| Crystal | Space group | Theory | Average volume per atom [Å3/atom] |
|---|---|---|---|
| NbV2Si6 | C222, #21 | PET-OMat-S (machine-learned potential) | 13.5 |